Calculated properties

When ScIrSi₃ (space group I4mm) is calculated with PBE, the calculated bandgap energy is 0.00 eV.

We ran LDA on Ti2CGe MAX phase (space group P63/mmc) (at 6 GPa) and found that its V/N is 12.3 Å³ per atom.

We ran phonons alone in PBEsol, at 300 K on PtCuSn₂ (space group P3̄m1) and found that its electron MFP at room temperature is 12.4 nm.

We ran PBEsol on HfZrCN (space group P4/mmm) and found that its lowest zone-centre optic mode frequency (negative when imaginary) is 189.5 cm^-1.

We ran MACE-MPA-0 (machine-learned potential) on gallium niobate (space group P2₁/c) and found that its lowest zone-centre optic mode frequency (negative when imaginary) is -178.6 cm^-1.

When KH₄F₅ (space group I4₁/a) is calculated with r²SCAN+rVV10, the V/N is 11.9 Å³ per atom.

When MnPtAl (space group P63/mmc) is calculated with r2SCAN (remark: metallic, and in good metals electrons carry most of the heat), the average sound velocity vm is 2.54 km s⁻¹, the maximum sound velocity over all directions is 5.23 km s⁻¹, the speed of the slowest acoustic mode in its slowest direction is 1.78 km s⁻¹, the characteristic acoustic impedance of the polycrystalline material is 48.3 MRayl and the Cahill minimum thermal conductivity κ_min at room temperature is 0.78 W m⁻¹ K⁻¹.

We ran r2SCAN on Cs2Cu4ClF11 (space group Pnn2) and found that its highest magnetic moment on any atom is 0.96 μ_B, its magnetisation μ0M is 0.00 T and its energy gain of the FM state over the most stable alternative spin configuration is -55 meV per magnetic atom.

We ran r²SCAN+rVV10 on KCo2Se2 (space group I4/mmm) and found that its V/N is 20.4 Å³ per atom.

When Sr₄NiPd (space group Pmc2₁) is calculated with PBEsol, the E_form is -0.21 eV per atom.

When Nb₂AlC MAX phase (space group P6₃/mmc) (external pressure of 4 GPa) is calculated with WC, the density of states within about 0.2 eV of the Fermi energy is 0.382 states/eV per atom.

When Ge₄As₂Te₇ (space group R3̄m) is calculated with r²SCAN+rVV10, the magnetization M is 0.00 Bohr magnetons per atom.